Calculated properties

[DFT-r2SCAN] Y4Si2O7S3 in I41/amd: gap slope with pressure = 3.0 meV/GPa, theoretical gap slope with log volume = -0.38 eV, theoretical least direct gap slope with log volume = -0.38 eV, hydrostatic bulk modulus = 128 GPa